r2SCAN+D4 predicts that Cu3AsS4 [Pmm2] (remark: doubtful: it includes the strain energy of another functional's geometry) has an energy relative to the ordered I-42m structure of 82.73 meV/atom.